PET-OMAD-S (machine-learned potential) predicts that Sn3SeTe2 (Immm) has a unit-cell volume (Z = 2) of 353.2 Å³ and a volume per atom of 29.43 Å³.
HSEsol predicts that Zr4CO (No. 10) has a unit-cell volume of 97.10 Å³ and a number of atoms in the cell of 6.
rigid-ion Morse (force field) predicts that Sr2ZrTiO6 (Fm-3m) has a unit cell volume of 525.8 Å³, a number of atoms in the cell of 40 and a volume per atom of 13.15 Å³.
r2SCAN meta-GGA gives zinc-blende indium phosphide a conventional cell volume of 205.9 Å³, a number of formula units Z of 4 and a volume per atom of 25.73 Å³.
DFT (PBEsol) predicts that Cd5HgZn2Te8 (cadmium mercury zinc telluride) (No. 156) has a cell volume V of 522.2 Å³ and a number of formula units Z of 1.
DFT (PBE) gives PaB4 (P4/mbm) a cell volume V (20 atoms) of 202.0 Å³.
MEAM (force field) gives cobalt aluminide (No. 187) a volume of the unit cell (Z = 1) of 26.15 Å³.
r2SCAN+rVV10 gives Ag2BrCl4 (C2/m) a cell volume V (28 atoms) of 707.0 Å³.
DFT-LDA predicts that TlBiSTe (No. 160) has a unit cell volume (hexagonal axes, Z = 3) of 349.8 Å³.
r2SCAN meta-GGA predicts that the W-Co compound W2Co (No. 140) has a unit cell volume (Z = 4) of 167.5 Å³.
r2SCAN+D3 predicts that Ca2N (R-3m) has a volume of the conventional unit cell (hexagonal axes) of 210.8 Å³, a number of atoms in the cell of 9 and a volume per atom of 23.42 Å³.
DFT (PBE) gives Ga3Al2P2As3 (R3m) a volume of the conventional unit cell (hexagonal axes) of 675.0 Å³ and a number of formula units Z of 3.
MACE-MPA-0 (machine-learned potential) gives SnCd2S2Se (No. 107) a cell volume (12 atoms) of 279.3 Å³.
HSE06 hybrid DFT gives RbSnBr2F (Cm) a volume of the conventional unit cell of 352.2 Å³ and a number of atoms in the cell of 10.
SCAN+rVV10 predicts that VPd3 (Pm-3m) has a unit cell volume of 56.90 Å³ and a number of atoms in the cell of 4.
GFN1-xTB (tight binding) gives ordered Sn0.5Ge1.5C3 (No. 44) a unit cell volume (20 atoms) of 218.1 Å³ and a volume per atom of 10.91 Å³.
r2SCAN meta-GGA gives the Zr-Ru-Rh compound Zr3RuRh2 (No. 123) a volume of the unit cell of 105.2 Å³, a number of formula units Z of 1 and a volume per atom of 17.53 Å³.
r2SCAN+rVV10 predicts that zirconium diiodide (No. 166) has a volume of the conventional unit cell (hexagonal axes, 18 atoms) of 557.1 Å³.
optB88-vdW gives Ag2H6P2IBr (No. 6) a unit cell volume (12 atoms) of 218.3 Å³.
DFT (PBE) predicts that TiO2-II (Pbcn) has a conventional cell volume of 126.0 Å³ and a number of atoms in the cell of 12.
SevenNet-0 (machine-learned potential) predicts that MgCdZn2O4 (magnesium cadmium zinc oxide) (No. 1) has a unit cell volume of 225.0 Å³ and a number of formula units Z of 2.
DFT-LDA predicts that cobalt iodide (No. 164) has a unit cell volume (3 atoms) of 71.59 Å³.
DFT (PBEsol) predicts that the Zr-Ti-Pt compound Zr4TiPt (No. 38) has a conventional cell volume (12 atoms) of 235.6 Å³.
PET-OMat-S+D3(BJ) (machine-learned potential) predicts that BiVC2 (bismuth vanadium carbide) (No. 160) has a volume of the unit cell (hexagonal axes, 12 atoms) of 194.5 Å³.